Simulation summary

r2SCAN+U run on Co3 Cu3 O16 Te2 in P1, no. 1 (remark: One compound that might be among its lowest competing phases, Cu5Co19O32 (structure by analogy, space group R3m, with 56 atoms in its primitive cell), went uncalculated, so the energy above the hull may be too low) finished: energy above the ground-state hull = 134 meV per atom
r²SCAN run on RbBeF3 in P212121 finished: energy above the ground-state hull = 0.0 meV per atom, cohesion energy = 4.82 eV per atom, ρ_calc = 3.11 g/cm^3
r2SCAN+U run on BaFeCr2O8 in C2/m finished: energy above the ground-state hull = 56 meV per atom, ρ_calc = 3.87 g/cm^3
r²SCAN run on Ba3 Sn4 Sr4 in Immm, no. 71 finished: energy above the ground-state hull = 47 meV per atom, cohesion energy = 3.14 eV per atom, ρ_calc = 4.57 g/cm^3, formation energy with SOC = -0.746 eV per atom
r2SCAN+rVV10 run on Cs3 Pr2 S6 Tm1 in C2/m, no. 12 (remark: 4f levels left out) finished: energy above the ground-state hull = 10 meV per atom, ρ_calc = 4.78 g/cm^3
r²SCAN run on Bi1 Ca1 F5 in P21/c, no. 14 finished: energy above the ground-state hull = 39 meV per atom, cohesion energy = 4.52 eV per atom, ρ_calc = 5.69 g/cm^3, formation energy with SOC = -3.190 eV per atom
r2SCAN+rVV10 run on CeCmBr6 in Amm2, no. 38 finished: energy above the ground-state hull = 6 meV per atom, cohesion energy = 4.29 eV per atom, ρ_calc = 6.04 g/cm^3, M_tot = 0.00 μB per formula unit
r²SCAN run on Ag1 N1 O5 Te1 in Pbcn, no. 60 finished: energy above the ground-state hull = 15 meV per atom, cohesion energy = 3.61 eV per atom, ρ_calc = 5.22 g/cm^3, formation energy with SOC = -0.582 eV per atom
r2SCAN+rVV10 run on K3 Pu1 S8 Y3 in R-3m, no. 166 finished: energy above the ground-state hull = 24 meV per atom, cohesion energy = 5.05 eV per atom, ρ_calc = 3.60 g/cm^3, formation energy with SOC = -2.112 eV per atom
r2SCAN+rVV10 run on C10H12BrNO4 in P-1 finished: energy above the ground-state hull = 389 meV per atom, cohesion energy = 4.58 eV per atom, ρ_calc = 1.77 g/cm^3
r2SCAN+rVV10 run on Br12 Mo1 Tl6 in P-1, no. 2 finished: energy above the ground-state hull = 81 meV per atom, cohesion energy = 2.75 eV per atom, ρ_calc = 6.23 g/cm^3, formation energy with SOC = -0.704 eV per atom
r2SCAN+rVV10 run on Cl6 Ga1 Li1 Rb2 in P-3m1, no. 164 finished: energy above the ground-state hull = 7 meV per atom, cohesion energy = 3.38 eV per atom, ρ_calc = 3.10 g/cm^3
r²SCAN run on Cu1 Lu1 Pb1 Se3 in Cmcm, no. 63 finished: energy above the ground-state hull = 0.0 meV per atom, cohesion energy = 4.24 eV per atom, ρ_calc = 8.02 g/cm^3, formation energy with SOC = -1.096 eV per atom; vs expt.: Cu1 Lu1 Pb1 Se3 (orthorhombic): density = 8.09 g/cm³ (calculated from X-ray cell)
r2SCAN+rVV10 run on Na2CdSnCl6 in R3 finished: energy above the ground-state hull = 38 meV per atom, cohesion energy = 3.11 eV per atom, ρ_calc = 3.17 g/cm^3, formation energy with SOC = -1.615 eV per atom
r2SCAN+rVV10 run on K2Tl3InCl6 in C2/m finished: energy above the ground-state hull = 46 meV per atom, cohesion energy = 3.12 eV per atom, ρ_calc = 4.48 g/cm^3, formation energy with SOC = -1.457 eV per atom
r2SCAN+U run on Ba2 Cu2 F12 Fe1 in P-1, no. 2 finished: energy above the ground-state hull = 0.0 meV per atom, ρ_calc = 5.04 g/cm^3
r2SCAN+U run on F2 O4 V3 in P1, no. 1 finished: energy above the ground-state hull = 27 meV per atom, ρ_calc = 4.43 g/cm^3
r2SCAN+rVV10 run on Ag2 Cs1 K3 Sb2 in Pm, no. 6 finished: energy above the ground-state hull = 15 meV per atom, cohesion energy = 2.41 eV per atom, ρ_calc = 4.16 g/cm^3, formation energy with SOC = -0.473 eV per atom
r²SCAN run on As1 Cl1 F6 Hg1 in C2, no. 5 finished: energy above the ground-state hull = 0.0 meV per atom, cohesion energy = 3.04 eV per atom, ρ_calc = 4.86 g/cm^3, formation energy with SOC = -1.932 eV per atom
r2SCAN+U run on Co1 Ni1 O12 P4 in C2/c, no. 15 finished: energy above the ground-state hull = 0.0 meV per atom, ρ_calc = 3.41 g/cm^3
r²SCAN run on LaYCu2O4 in P-3m1 finished: energy above the ground-state hull = 55 meV per atom, cohesion energy = 5.91 eV per atom, ρ_calc = 5.20 g/cm^3
r²SCAN run on F3 Se1 Sr3 in R-3, no. 148 finished: energy above the ground-state hull = 78 meV per atom, cohesion energy = 4.83 eV per atom, ρ_calc = 4.10 g/cm^3
r2SCAN+U run on NaBi2MnO6 in R3 finished: energy above the ground-state hull = 57 meV per atom, ρ_calc = 7.57 g/cm^3, formation energy with SOC = -1.437 eV per atom
r2SCAN+rVV10 run on Cl8 H2 Pt1 Rb1 in P-1, no. 2 finished: energy above the ground-state hull = 72 meV per atom, cohesion energy = 2.72 eV per atom, ρ_calc = 3.31 g/cm^3, formation energy with SOC = -0.878 eV per atom